Computed values

According to optB88-vdW, Cl₆MnPb (Pmma) has a volume of the unit cell of 432.3 Å³ and a number of formula units Z of 2.
At the GFN1-xTB (tight binding) level, Al₂BInP₄ (R3m) shows a unit cell volume (hexagonal axes) of 488.4 Å³ and a number of formula units Z of 3.
At the WC level, Rb2MnI6 (Fm-3m) shows a unit cell volume of 1305 Å³ and a number of atoms in the cell of 36.
According to PBE+D3(BJ), AlSb (F4̄3m) has a unit cell volume of 231.8 Å³ and a number of atoms in the cell of 8.
At the r²SCAN level, Pt2SnSb (Pmmn) shows a unit cell volume (Z = 2) of 164.5 Å³.
According to r2SCAN+rVV10, ordered Hg₀.₈Cd₀.₂Se (P3m1) has a unit cell volume (20 atoms) of 578.0 Å³ and a volume per atom of 28.90 Å³.
At the rVV10 level, NiI2 (C2/m) shows a cell volume (Z = 2) of 177.8 Å³.
At the PBEsol level, CoGa₂Ni (Pm) shows a volume of the conventional unit cell of 48.60 Å³ and a number of formula units Z of 1.
According to HSE06, Rb₂S₃Si (C2/m) has a cell volume V (Z = 4) of 738.2 Å³.
According to LDA, wurtzite GaP (P63mc) has a unit cell volume of 79.56 Å³ and a number of atoms in the cell of 4.
According to r²SCAN, Br₄ClCs₂HfI (I4mm) has a conventional cell volume (18 atoms) of 682.2 Å³.
According to r²SCAN, B₁₀Ga₂Mg₃ (P6/mmm) has a cell volume V (Z = 1) of 140.1 Å³ and a volume per atom of 9.340 Å³.
According to PET-OMAD-S (machine-learned potential), xenotime-type LuO₄P has a volume of the conventional unit cell of 281.1 Å³ and a number of atoms in the cell of 24.
According to vdW-DF-cx, PdCrO2 (R-3m) has a unit cell volume (hexagonal axes) of 130.4 Å³ and a number of formula units Z of 3.
According to PBE, CaCuMgS₃ (P6̄) has a volume of the unit cell (6 atoms) of 126.1 Å³.
At the r2SCAN+rVV10 level, ClCs₃F₅Rh (Cm) shows a volume of the unit cell of 459.6 Å³ and a number of atoms in the cell of 20.
At the r²SCAN level, Ni₃P₂ (C2/m) shows a cell volume (10 atoms) of 116.9 Å³.
According to PBE, ordered Sc₀.₅Al₀.₅N (R3̄m) has a unit cell volume (hexagonal axes) of 119.7 Å³ and a number of atoms in the cell of 12.
At the r²SCAN level, CrNZr₂ (P3̄m1) shows a unit cell volume of 129.7 Å³ and a number of formula units Z of 2.
At the Tersoff (force field) level, zinc-blende CSi shows a volume of the conventional unit cell (Z = 4) of 82.84 Å³.
At the r2SCAN+SOC level, Ba2Pd4AuBi3 (P-4m2) shows a cell volume V of 254.9 Å³, a number of formula units Z of 1 and a volume per atom of 25.49 Å³.
According to rev-vdW-DF2, HfS₂Se₂W (P3m1) has a unit cell volume (Z = 1) of 126.6 Å³ and a volume per atom of 21.10 Å³.
According to HSE06, As₃₈B₃₈GeSi (P1) has a unit cell volume of 1072 Å³ and a number of formula units Z of 1.
At the PBEsol level, ordered Sc₀.₂₅In₀.₇₅N (P3m1) shows a unit cell volume (8 atoms) of 121.2 Å³ and a volume per atom of 15.15 Å³.
At the r²SCAN level, SrHf2N3 (C2/m) shows a cell volume of 318.2 Å³ and a number of formula units Z of 4.
At the TM level, Au₃Mg₂Ni (R3̄m) shows a unit-cell volume (hexagonal axes, Z = 3) of 309.9 Å³ and a volume per atom of 17.22 Å³.
According to PET-MAD-S 1.6 (machine-learned potential), Si2SnGe (P31m) has a cell volume V of 290.4 Å³ and a number of formula units Z of 3.
According to PBEsol, Cd₅S₂Te₃ (Imm2) has a unit-cell volume of 599.6 Å³ and a number of formula units Z of 2.
According to r²SCAN, Ti2NbN (R-3m) has a unit cell volume (hexagonal axes) of 166.3 Å³ and a number of atoms in the cell of 12.
At the r2SCAN+rVV10 level, Br₃IRa₂ (Pmn2₁) shows a unit cell volume of 452.5 Å³, a number of formula units Z of 2 and a volume per atom of 37.71 Å³.
According to r2SCAN+U, MnO₃Sr (C2/c) has a conventional cell volume (20 atoms) of 249.8 Å³.
According to r²SCAN, AgCdAs (Pnma) has a unit cell volume (Z = 4) of 248.6 Å³ and a volume per atom of 20.72 Å³.